DFT results

formula  space group  case  functional  remark  result
Ca2Mg2Zn  No. 15  -  r2SCAN  -  intensity reflection coefficient at 450 nm 69 %; intensity reflection coefficient at 550 nm 74 %; intensity reflection coefficient at 633 nm 76 %; intensity reflection coefficient at 650 nm 77 %
BeP2  No. 14  mobile electrons  r2SCAN + SOC  -  Seebeck coefficient at 900 K and a carrier concentration of 1e+18 cm⁻³ -652 μV/K; Seebeck coefficient at 900 K and a carrier concentration of 1e+19 cm⁻³ -463 μV/K; Seebeck coefficient at 900 K and a carrier concentration of 1e+20 cm⁻³ -270 μV/K; Seebeck coefficient at 900 K and a carrier concentration of 1e+21 cm⁻³ -110 μV/K
La2Ni3Ru  R-3m  (10-11) surface, ending in La over Ni2Ru  r2SCAN  -  WF 2.0 eV
ordered Hf0.8Ti0.2C  No. 87  -  the Boltzmann equation for a metal (on r2SCAN's electron-phonon coupling, with PBEsol's spin-orbit correction)  -  electron mean free path λ at 300 K (r2SCAN, with any SOC correction) 20.9 nm; intrinsic (phonon-limited) resistivity ρ_e-ph at T = 300 K (r²SCAN plus SOC correction, if any) 17.21 uOhm cm; line resistivity at 8 nm linewidth and 300 K (square cross-section, r2SCAN with any spin-orbit coupling correction) 45.0 uOhm cm; Drude transport lifetime τ_tr at T = 300 K 25.32 fs; resistivity along the most resistive direction divided by that along the least resistive (r²SCAN, any spin-orbit correction included) 1.05; minimum over directions of the phonon-limited resistivity ρ at 300 K (r2SCAN, with SOC correction if any) 16.94 uOhm cm
MgPb3S2Se2  No. 166  -  PBEsol  -  average volume per atom 25 Å³ per atom
CsRbAl2Br8  R-3  -  r2SCAN+rVV10 shifted to the HSE06 gap  -  refractive index in the long-wavelength limit 1.70; ε_inf 2.88; n at 589 nm 1.72; birefringence Δn at long wavelengths 0.002; double refraction for 589 nm light 0.002; Abbe value 39
Ba4Sr2Ca3  No. 12  -  PBEsol  -  average volume per atom 50 Å³ per atom
HfS3  No. 11  at 300 K  r2SCAN+rVV10  -  median heat-carrier MFP 97 nm; median heat-carrier speed 2.5 km s⁻¹; median phonon lifetime (heat-carrying modes) 31 ps
Sc4CS3  No. 139  -  HSE06  -  calculated E_g 0.0 eV
film of Ir(001) on HfO2(110) (polar orthorhombic hafnia type)  -  -  r2SCAN+rVV10  -  metal–substrate distance 2.07 Å
YFeSbO6  No. 149  -  HSE06  -  size of the largest magnetic moment inside any iron atomic sphere 3.36 μ_B; size of the largest magnetic moment inside any oxygen atomic sphere 0.11 μ_B
YSc2Al6  No. 191  -  r2SCAN  -  shear elastic modulus 71.5 GPa; elastic modulus 168 GPa; Poisson's coefficient ν 0.17; theoretical density 3.29 g/cm^3; bulk modulus B 84.2 GPa; universal anisotropy factor A_U 0.24
C9H12LiNO3  No. 2  -  HSE06  -  calculated E_g 4.8 eV
triclinic HfZrO4(110) [baddeleyite (110)] on top of Mg2V2O7(001)  -  -  r2SCAN+rVV10  -  ideal work of separation 1.46 J/m²; minimum interfacial distance 1.97 Å; interfacial dipole shift 0.14 eV
Cs2MnP2O7  No. 62  -  r2SCAN+U  -  dE_g/dP 36.5 meV/GPa; calculated volumetric deformation potential of the energy gap -1.15 eV; calculated change in the smallest direct energy gap per unit volumetric strain -1.16 eV; d ln M/d ln V 0.01; bulk modulus B 31.4 GPa
La2Pd2Al  No. 71  -  r2SCAN  -  electric field gradient V_zz at La 8.25 ×10²¹ V/m²; electric field gradient asymmetry η at the lanthanum nucleus 0.03; abs(C_Q) for La 41.1 MHz; highest La NQR frequency 8.81 MHz; electric field gradient V_zz at Pd 15.8 ×10²¹ V/m²; electric field gradient asymmetry η at the palladium nucleus 0.18
ZrNb2Si2  P4/mbm  -  r2SCAN  -  σ_abs/V for a small spherical nanoparticle in water at λ = 400–700 nm 12 μm²/μm³; σ_abs/V for a small spherical nanoparticle in water at λ = 700–1350 nm 4.3 μm²/μm³
Mg2ZrNi  No. 99  -  r2SCAN  -  volume magnetization μ_0M 0.064 T; Fermi-level spin polarization 0.0 %
ZrTa2Si  No. 63  -  r2SCAN  -  formation energy from the elements -0.5 eV/atom
ordered Mg0.5Zn0.5S  No. 156  at 300 K  r2SCAN  -  κ_L ∥ a (within one 100 nm grain) 9.3 W/(m·K); lattice thermal conductivity along the b axis within a single 100 nm grain 9.3 W/(m·K); intragranular κ_lat along the c axis (grain size 100 nm) 6.2 W/(m·K)
Rh2Si on Si(001), with segregated Ga  -  -  r2SCAN with HSE06 band edges  this method failed its lab check  n-type barrier height 0.65 eV; p-type barrier height 0.47 eV
Bi2O2Se  No. 139  Te_Se defect, 7.69% Te  HSE06  -  calculated largest spacing between adjacent energy levels near the Fermi level 1.042 eV; calculated gap between the highest occupied and lowest unoccupied levels 1.042 eV
Ti2MnNiPt2Ga2  P-4m2  -  r2SCAN + SOC  -  spin part of the magnetisation 0.07 T
YUO4  No. 123  +1.6% biaxial strain in the (001) plane  r2SCAN  -  net spin moment 0.2 μB per atom
Ac3BiSn4O14  No. 166  -  r2SCAN  -  calculated E_g 3.4 eV
CaGaBi2  No. 123  -  r2SCAN+rVV10  -  Ca 3d partial density of states at the Fermi level per eV per Ca atom 0.21; Ga 4s partial density of states at the Fermi level per eV per Ga atom 0.085; Ga 4p partial density of states at the Fermi level per eV per Ga atom 0.20; Bi 6s partial density of states at the Fermi level per eV per Bi atom 0.031; Bi 6p partial density of states at the Fermi level per eV per Bi atom 0.40
C10H10ClN3O2S  No. 9  -  r2SCAN+rVV10  -  E_hull 308 meV/atom; cohesive energy 4.77 eV/atom; theoretical density 1.61 g/cm^3
marcasite-type RuP2  No. 58  S_P defect, in the growth that favours it most  r2SCAN with HSE06 band edges  further charges may be stable  formation energy (E_F = E_g/2) 0.20 eV
Ba4Sb2O  No. 107  -  r2SCAN+rVV10 and r2SCAN  -  Fröhlich α (electrons) 1.04; electron-polaron binding energy E_b 23 meV; conduction-band polaron mass 0.28 m_0; hole Fröhlich coupling constant 1.30; polaron binding energy for holes 28 meV; polaron-renormalized hole effective mass 0.47 m_0
SrAl4O7  No. 15  O_i defect  DD-RSH-CAM  further charges may be stable  (0/-1) thermodynamic transition level above the valence band edge 4.30 eV; (0/-1) thermodynamic transition level below the conduction band edge 3.75 eV; (-1/-2) thermodynamic transition level above the valence band edge 4.48 eV; (-1/-2) thermodynamic transition level below the conduction band edge 3.57 eV
Mo5Si3(100) on top of MgTa2O6(100)  -  -  r2SCAN+rVV10  this method failed a lab check: work of separation  ideal work of separation 1.53 J/m²
Zr2NiIr3  No. 166  -  HSE06  -  calculated E_g 0.0 eV